Calculated properties

Li$_2$BaCrO$_4$ in No. 121 (same cell size and shape as Li$_2$SrCrO$_4$) was studied in AM05+U, where its magnetic moment equals 0.2 μB per atom.
ZrCoIrGa in No. 216 was studied in DFT (r2SCAN), where its magnetic moment equals 0.0 μB per atom.
AlVNb2O8 in Cm (spins alternating (001) planes) was studied in DFT (PBEsol), where its magnetic moment equals 0.0 μB per atom.
Within r²SCAN+rVV10, SiAs2Se7 in P63mc is found to have a magnetic moment of 0.0 μB per atom.